Calculated properties

With DFT (r2SCAN), we obtain for Y2C3N6 (C2/m) (+1.2% biaxial strain in the (001) plane) a lattice parameter a of 14.46 Å, a length of lattice vector b of 3.820 Å, a lattice constant c of 5.207 Å, a crystal density of 3.460 g/cm3, an average nearest-neighbor distance of 1.427 Å and a shortest C–X distance (X in the first shell) of 1.212 Å.
Calculations on electrons in HfO2 (Pca21) with PBEsol on HSE06 bands+SOC yield a drift mobility at 300 K of 8.7 cm²/(V s), a weighted mobility (T = 300 K) of 77 cm²/(V s), a diffusion constant at 300 K of 0.22 cm²/s, a momentum relaxation time at 300 K of 10 fs, a relative contribution of the acoustic branches to electrical resistivity (nearest 5%) of 10 and a conductivity effective mass m*c at T = 300 K of 2.1 m₀.
Calculations on MgY2O4 (Cmcm) with MACE-MPA-0 (machine-learned potential) (remark: without LO-TO splitting) yield a highest Γ-point phonon frequency of 567 1/cm.
Calculations on Amm2 BaTiO3(010) on P21/m TiS3(001) with r2SCAN+rVV10 with HSE06 band edges yield a valence band offset ΔEv (positive if lower in the substrate) of -1.10 eV and a conduction band offset ΔEc (positive if lower in the substrate) of 1.33 eV.
Calculations on Zr3WN6 (#36) with DFT (r2SCAN) yield a formation energy from the elements of -1.42 eV atom⁻¹.
With hybrid DFT (HSE06), we obtain for Al5O3N3(010) surface (#25) (AlN termination above O, from the bulk band edges) a CBM depth below vacuum of 1.38 eV.
Calculations on V6IrPt (#200) with DFT (r2SCAN) yield a dNN(V–V) of 2.37 Å, a shortest V–Ir bond length of 2.66 Å and a shortest V–Pt bond length of 2.67 Å.
Calculations on a film of Na(110) on C-ended W2C(110) with r2SCAN+rVV10 yield a work of separation of 1.51 J/m², an adhesion energy Wad (capped at twice the metal's surface energy) of 0.53 J/m², a contact angle θ of 0 degrees and a separation between the metal and substrate slabs of 1.75 Å.
With r2SCAN+U, we obtain for BaFeF5 (P21/c) a K/μ of 2.42, a longitudinal wave speed cL of 4.37 km/s, a shear-wave speed cs of 2.26 km/s, a mean sound speed of 2.53 km/s, a Debye temperature TD of 303 K and a lower limit of lattice thermal conductivity of 0.80 W m⁻¹ K⁻¹.
Calculations on Mg on Na's site in Na2Ba2UO2S4 (P-1) (in the growth that favours it most) with r2SCAN with HSE06 band edges (remark: further charges may be stable) yield a defect formation energy at mid-gap of 0.66 eV.
In experiments on NbBe12 (D2b, I4/mmm), the bulk modulus is 177 GPa. Calculations on NbBe12 (#63) with DFT (r2SCAN) yield a B0 of 138 GPa.
With HISS, we obtain for Ca4SnP (#123) a DOS within ~0.4 eV of EF of 0.316 states/eV per atom.
Calculations on electron transport in Ba2LuBiO6 (#148) with r2SCAN+SOC yield a 900 K Seebeck coefficient when doped to 1e+18 carriers per cubic centimeter of -563 μV/K, a 900 K Seebeck coefficient when doped to 1e+19 carriers per cubic centimeter of -369 μV/K, a 900 K Seebeck coefficient when doped to 1e+20 carriers per cubic centimeter of -206 μV/K and a 900 K Seebeck coefficient when doped to 1e+21 carriers per cubic centimeter of -98 μV/K.
With DFT (PBEsol), we obtain for MnRuRhGe (#216) (-3% biaxial strain in the (001) plane, other dimensions held) a DOS within ~0.2 eV of EF of 0.551 states/eV per atom, an average band velocity magnitude at EF of 2.328 10⁵ m/s, an electron spin polarization in an energy window around EF of 95.78 %, a maximum local spin moment of 3.237 μ_B, an E_MAE (easy axis > 0) of 0.025 meV atom⁻¹ and a magnetocrystalline anisotropy constant K (K > 0 for an easy axis) of 0.316 MJ/m³.
With DFT (r2SCAN), we obtain for CdAlSiAs3(100) surface (#4) a surface energy γ of 0.55 J/m².
With DFT (r2SCAN), we obtain for SiB4As3 (#121) (spin-orbit: if heavy) a 300 K resistivity of 8-nm-wide square nanowires from r2SCAN, corrected for spin-orbit interaction where applicable of 30.0 μΩ cm.